compound	space group	method	hole effective mass m$_{h}$* at 5° from the (100) normal [m_e]	hole effective mass m$_{h}$* at 5° from [001] [m_e]	b-axis hole mass m$_{h}$,b [m_e]
VO$_{2}$(IO$_{3}$)	Cc	r2SCAN+rVV10	2.0	2.9	47